DFT-r2SCAN predicts that a Ca–Mg defect pair (Ca_Ga–Mg_Ga) in GaN has a (0/-1) charge transition level above the VBM of 0.12 eV and a (-1/-2) charge transition level above the VBM of 0.82 eV. r²SCAN with HSE06 band edges predicts that Ba-site K in B6Ba2MgO12 [R-3, #148] (remark: further charges may be stable) has a (0/-1) charge transition level above the VBM of 1.68 eV and a (0/-1) charge transition level below the CBM of 5.52 eV. DD-RSH-CAM predicts that the H interstitial in Li8N2Se [I41md, #109] has a (+1/-1) charge transition level above the VBM of 2.95 eV and a (+1/-1) charge transition level below the CBM of 0.78 eV. DFT-HSE06 predicts that B-site Si in AgBS2 [R3c, #161] has a (+1/-1) charge transition level above the VBM of 1.11 eV and a (+1/-1) charge transition level below the CBM of 1.92 eV. DFT-HSE06 gives Si-site Al in N10Si7Sr [Pc, #7] (Wyckoff position 2a (0.1, 0.38, 0.36)) (remark: further charges may be stable) a (0/-1) charge transition level above the VBM of 0.94 eV and a (0/-1) charge transition level below the CBM of 4.38 eV. DFT-HSE06 gives interstitial O in V2Te2O9 [P21/c] a (0/-2) charge transition level above the VBM of 2.62 eV and a (0/-2) charge transition level below the CBM of 0.61 eV. r²SCAN with HSE06 band edges predicts that Lu-site Zr in fergusonite LuO4Ta [C2/c, #15] has a (+1/0) charge transition level above the VBM of 4.72 eV and a (+1/0) charge transition level below the CBM of 1.00 eV. DFT-HSE06 predicts that Ag on Cd's site next to a vacancy of Cd in zinc-blende CdTe [F-43m] (remark: Ag_Cd–v_Cd(-3) is lower with its parts further apart; Ag_Cd–v_Cd can rearrange into a lower defect) has a (-2/-3) charge transition level above the VBM of 1.05 eV and a (-2/-3) charge transition level below the CBM of 0.47 eV. r²SCAN+rVV10 with HSE06 band edges predicts that O on S's site in InSiS3 [C2/m] (site 4i at 0.31 0 0.11) (remark: further charges may be stable) has a (+2/0) charge transition level above the VBM of 0.52 eV and a (+2/0) charge transition level below the CBM of 1.77 eV. r²SCAN+rVV10 with HSE06 band edges gives N on Te's site in MgHg2CdTe4 [I-42m] (remark: further charges may be stable) a (+1/-1) charge transition level above the VBM of 0.03 eV and a (+1/-1) charge transition level below the CBM of 1.08 eV. DFT-HSE06 gives a Se vacancy defect in AsBaSe3 [P21/c, #14] (at (0.36, 0.5, 0.27) on a 4e lattice site) a (+1/0) charge transition level above the VBM of 0.15 eV and a (+1/0) charge transition level below the CBM of 2.26 eV. DFT-HSE06 gives F on O's site in Mg3Nb2O8 [Cmce] (site 16g at 0.24 0.12 0.49) (remark: further charges may be stable) a (+1/0) charge transition level above the VBM of 4.22 eV, a (+1/0) charge transition level below the CBM of 1.89 eV, a (0/-1) charge transition level above the VBM of 4.75 eV and a (0/-1) charge transition level below the CBM of 1.37 eV. DD-RSH-CAM predicts that S-site P in BaS3 [P-421m, #113] (direct coordinates 0 0.5 0.21, Wyckoff symbol 2c) has a (+1/0) charge transition level above the VBM of 0.84 eV, a (+1/0) charge transition level below the CBM of 2.08 eV, a (0/-1) charge transition level above the VBM of 1.29 eV and a (0/-1) charge transition level below the CBM of 1.63 eV. DFT-HSE06 predicts that P-site C in InP3Si [Pnma, #62] (direct coordinates 0.13 0.25 0.1, Wyckoff symbol 4c) has a (0/-1) charge transition level above the VBM of 0.02 eV and a (0/-1) charge transition level below the CBM of 0.49 eV. r²SCAN+rVV10 with HSE06 band edges predicts that Sn-site Ni in S2Sn [R-3m, #166] (direct coordinates 0 0 0.44, Wyckoff symbol 6c) (remark: further charges may be stable) has a (0/-1) charge transition level above the VBM of 1.73 eV and a (0/-1) charge transition level below the CBM of 0.54 eV. r²SCAN with HSE06 band edges predicts that an Ag vacancy defect in AgAsO5Sn [C2/c, #15] (remark: further charges may be stable) has a (0/-1) charge transition level above the VBM of 1.06 eV and a (0/-1) charge transition level below the CBM of 1.23 eV. r²SCAN with HSE06 band edges predicts that Ge-site Sb in olivine-type GeMg2S4 has a (+1/0) charge transition level above the VBM of 2.05 eV, a (+1/0) charge transition level below the CBM of 1.45 eV, a (0/-1) charge transition level above the VBM of 2.37 eV and a (0/-1) charge transition level below the CBM of 1.13 eV. DFT-HSE06 predicts that O-site F in HHgNO4 [P21/c, #14] (at (0.11, 0.63, 0.9) on a 4e lattice site) has a (+1/-1) charge transition level above the VBM of 2.51 eV and a (+1/-1) charge transition level below the CBM of 1.28 eV. DFT-HSE06 predicts that a Mg vacancy defect in AgInMg2Se4 [I-42m, #121] (remark: further charges may be stable) has a (-1/-2) charge transition level above the VBM of 1.02 eV and a (-1/-2) charge transition level below the CBM of 1.19 eV. DD-RSH-CAM predicts that Te-site F in ordered ZnTe0.5Se0.5 [P-4m2, #115] has a (+1/-1) charge transition level above the VBM of 1.58 eV and a (+1/-1) charge transition level below the CBM of 0.85 eV. r²SCAN with HSE06 band edges gives O vacancy in CaBi2Ta2O9 [Cmc21] (site 4a at 0 0.33 0.43) (remark: further charges may be stable) a (+2/+1) charge transition level above the VBM of 3.69 eV, a (+2/+1) charge transition level below the CBM of 0.56 eV, a (+1/0) charge transition level above the VBM of 4.02 eV and a (+1/0) charge transition level below the CBM of 0.23 eV. r²SCAN with HSE06 band edges predicts that Ca-site Mn in Ca4F2O7Si2 [P21/c, #14] (at (0.03, 0.08, 0.32) on a 4e lattice site) has a (+2/+1) charge transition level above the VBM of 1.11 eV, a (+2/+1) charge transition level below the CBM of 5.34 eV, a (+1/0) charge transition level above the VBM of 2.42 eV and a (+1/0) charge transition level below the CBM of 4.03 eV. DFT-HSE06 gives B on C's site in SiC [P3m1] (site 1b at 1/3 2/3 0.35) a (+1/0) charge transition level above the VBM of 0.02 eV, a (+1/0) charge transition level below the CBM of 2.62 eV, a (0/-1) charge transition level above the VBM of 0.72 eV and a (0/-1) charge transition level below the CBM of 1.92 eV. Measurements on SiC (4H, P63mc) find a defect level above the valence band of 300 meV (for B, acceptor, shallowest level). Measurements on SiC (6H, P63mc) find a defect level above the valence band of 350 meV, or 0.35 eV (for B, shallow acceptor). r²SCAN+rVV10 with HSE06 band edges gives the H interstitial in BaBr6Th [Pmma, #51] a (+1/-1) charge transition level above the VBM of 2.27 eV and a (+1/-1) charge transition level below the CBM of 1.73 eV.